ordered Cd₀.₅Zn₀.₅F₂ (I4₁/a) / r²SCAN / minimum zinc–fluorine bond distance d_min: 1.93 Å / minimum cadmium–fluorine bond distance d_min: 2.30 Å
ZnFe₃ (Pm3̄m) / r²SCAN / minimum Fe–Fe interatomic distance: 2.58 Å / minimum iron–zinc bond distance d_min: 2.58 Å
Pt₉TiZr₂ (P4/mmm) / r²SCAN / minimum Pt–Pt interatomic distance: 2.77 Å / minimum titanium–platinum bond distance d_min: 2.77 Å / minimum zirconium–platinum bond distance d_min: 2.82 Å
MoWMg₂O₆ (P2₁/c) / r2SCAN+U / minimum tungsten–oxygen bond distance d_min: 1.92 Å / minimum magnesium–oxygen bond distance d_min: 2.02 Å / minimum molybdenum–oxygen bond distance d_min: 2.10 Å